First-principles data

Formula & Symmetry & Theory & Result \\
\hline
YInGeS4 & P21 & r2SCAN+rVV10 & n-type DOS effective mass 1.6 m_e; N_C (300 K) 5.3e+19 per cm³; ΔE to next CB 0.42 eV; hole mass 0.72 m_e; hole DOS effective mass 1.6 m_e; valence-band effective DOS at 300 K 4.9e+19 per cm³ \\
Rb2SnSe2S & P-1 & r2SCAN+rVV10 & n-type DOS effective mass 0.43 m_e; N_C (300 K) 7.1e+18 per cm³; ΔE to next CB 0.35 eV; hole mass 3.5 m_e; hole DOS effective mass 4.9 m_e; valence-band effective DOS at 300 K 2.7e+20 per cm³ \\
Na3AgO2 & Ibam & DFT (r2SCAN) & n-type DOS effective mass 0.69 m_e; N_C (300 K) 1.4e+19 per cm³; ΔE to next CB 1.84 eV; hole mass 0.92 m_e; hole DOS effective mass 1.2 m_e; valence-band effective DOS at 300 K 3.2e+19 per cm³ \\
WMoSeS3 & P-6m2 & r2SCAN+rVV10 & n-type DOS effective mass 1.3 m_e; N_C (300 K) 3.7e+19 per cm³; ΔE to next CB 0.35 eV; hole mass 0.78 m_e; hole DOS effective mass 0.76 m_e; valence-band effective DOS at 300 K 1.7e+19 per cm³ \\
LiNpBe2H8 & P-3m1 & DFT (r2SCAN) & n-type DOS effective mass 0.98 m_e; N_C (300 K) 2.4e+19 per cm³; gap to the next-higher conduction band in the same spin channel 0.00 eV; absolute energy difference between the majority- and minority-spin conduction band edges 0.65 eV; hole mass 39 m_e; hole DOS effective mass 24 m_e \\
K2Ag2NpS4 & C2/m & DFT (r2SCAN) & n-type DOS effective mass 9.4 m_e; N_C (300 K) 7.3e+20 per cm³; gap to the next-higher conduction band in the same spin channel 0.00 eV; hole mass 1.3 m_e; hole DOS effective mass 2.4 m_e; valence-band effective DOS at 300 K 9.2e+19 per cm³ \\
C12H16Cd5Cl2N28O2 & P-1 & r2SCAN+rVV10 & n-type DOS effective mass 3.3 m_e; N_C (300 K) 1.5e+20 per cm³; ΔE to next CB 0.30 eV; hole DOS effective mass 23 m_e; valence-band effective DOS at 300 K 2.8e+21 per cm³; VB1–VB2 splitting 0.00 eV \\
C16H14I2N2 & P21/c & r2SCAN+rVV10 & n-type DOS effective mass 5.7 m_e; N_C (300 K) 3.4e+20 per cm³; ΔE to next CB 0.00 eV; hole mass 3.2 m_e; hole DOS effective mass 6.4 m_e; valence-band effective DOS at 300 K 4e+20 per cm³ \\
Ca4TiN4 & P-1 & DFT (r2SCAN) & n-type DOS effective mass 0.58 m_e; N_C (300 K) 1.1e+19 per cm³; ΔE to next CB 0.32 eV; hole mass 1.9 m_e; hole DOS effective mass 2.9 m_e; valence-band effective DOS at 300 K 1.3e+20 per cm³ \\
LiInPaCl6 & P-31c & r2SCAN+rVV10 & n-type DOS effective mass 19 m_e; N_C (300 K) 2.1e+21 per cm³; gap to the next-higher conduction band in the same spin channel 0.00 eV; absolute energy difference between the majority- and minority-spin conduction band edges 0.34 eV; hole DOS effective mass 21 m_e; valence-band effective DOS at 300 K 2.4e+21 per cm³ \\
Rb2Pm2PaS6 & C2/m & r2SCAN+rVV10 & n-type DOS effective mass 1.1 m_e; N_C (300 K) 3e+19 per cm³; gap to the next-higher conduction band in the same spin channel 0.07 eV; absolute energy difference between the majority- and minority-spin conduction band edges 0.08 eV; hole mass 30 m_e; hole DOS effective mass 8.9 m_e \\
K2AlHF4 & P4/mmm & DFT (r2SCAN) & n-type DOS effective mass 1.9 m_e; N_C (300 K) 6.6e+19 per cm³; ΔE to next CB 2.16 eV; hole mass 7.5 m_e; hole DOS effective mass 10 m_e; valence-band effective DOS at 300 K 8e+20 per cm³ \\
HgZnSe2 & Pmn21 & r2SCAN+rVV10 & n-type DOS effective mass 0.056 m_e; N_C (300 K) 3.3e+17 per cm³; ΔE to next CB 1.14 eV; hole mass 0.37 m_e; hole DOS effective mass 0.71 m_e; valence-band effective DOS at 300 K 1.5e+19 per cm³ \\
Sc2Se3 & R-3c & DFT (r2SCAN) & n-type DOS effective mass 4.8 m_e; N_C (300 K) 2.7e+20 per cm³; ΔE to next CB 0.00 eV; hole mass 0.46 m_e; hole DOS effective mass 0.47 m_e; valence-band effective DOS at 300 K 8.1e+18 per cm³ \\
K2TcBr6 & Fm-3m & r2SCAN+rVV10 & n-type DOS effective mass 2.5 m_e; N_C (300 K) 9.9e+19 per cm³; gap to the next-higher conduction band in the same spin channel 0.16 eV; hole mass 1.7 m_e; hole DOS effective mass 4.1 m_e; valence-band effective DOS at 300 K 2.1e+20 per cm³ \\
alpha-CoI2 & P-3m1 & r2SCAN+U+rVV10 & n-type DOS effective mass 18 m_e; N_C (300 K) 1.9e+21 per cm³; gap to the next-higher conduction band in the same spin channel 0.19 eV; hole mass 1.6 m_e; hole DOS effective mass 6.8 m_e; valence-band effective DOS at 300 K 4.5e+20 per cm³ \\
KCd4V3O12 & Cc & DFT (r2SCAN) & n-type DOS effective mass 4.8 m_e; N_C (300 K) 2.7e+20 per cm³; ΔE to next CB 0.17 eV; hole mass 4.0 m_e; hole DOS effective mass 4.7 m_e; valence-band effective DOS at 300 K 2.5e+20 per cm³ \\
K4Br2ClF & Imma & r2SCAN+rVV10 & n-type DOS effective mass 0.45 m_e; N_C (300 K) 7.5e+18 per cm³; ΔE to next CB 1.23 eV; hole mass 3.2 m_e; hole DOS effective mass 6.0 m_e; valence-band effective DOS at 300 K 3.7e+20 per cm³ \\
Li3Cr3SiO8 & R-3m & r2SCAN+U & n-type DOS effective mass 4.2 m_e; N_C (300 K) 2.2e+20 per cm³; gap to the next-higher conduction band in the same spin channel 0.10 eV; hole mass 4.9 m_e; hole DOS effective mass 5.5 m_e; valence-band effective DOS at 300 K 3.3e+20 per cm³ \\
Cr4SnS8 & F-43m & DFT (r2SCAN) & n-type DOS effective mass 0.33 m_e; N_C (300 K) 4.8e+18 per cm³; gap to the next-higher conduction band in the same spin channel 0.90 eV; hole mass 2.8 m_e; hole DOS effective mass 7.5 m_e; valence-band effective DOS at 300 K 5.2e+20 per cm³ \\
Ca2(AsO4)Cl & Pbcm & DFT (r2SCAN) & n-type DOS effective mass 0.51 m_e; N_C (300 K) 9.1e+18 per cm³; ΔE to next CB 0.91 eV; hole mass 2.1 m_e; hole DOS effective mass 6.3 m_e; valence-band effective DOS at 300 K 4e+20 per cm³ \\
TlC3H2S & P-1 & DFT (r2SCAN) & n-type DOS effective mass 1.4 m_e; N_C (300 K) 4.4e+19 per cm³; ΔE to next CB 0.02 eV; hole mass 1.5 m_e; hole DOS effective mass 3.7 m_e; valence-band effective DOS at 300 K 1.8e+20 per cm³ \\
C17H14Cu2I2NP & P-1 & r2SCAN+rVV10 & n-type DOS effective mass 3.7 m_e; N_C (300 K) 1.8e+20 per cm³; ΔE to next CB 0.13 eV; hole mass 7.9 m_e; hole DOS effective mass 8.8 m_e; valence-band effective DOS at 300 K 6.5e+20 per cm³ \\
LiHfCoSn & F-43m & DFT (r2SCAN) & n-type DOS effective mass 6.7 m_e; N_C (300 K) 4.4e+20 per cm³; ΔE to next CB 1.08 eV; hole mass 1.3 m_e; hole DOS effective mass 5.3 m_e; valence-band effective DOS at 300 K 3e+20 per cm³ \\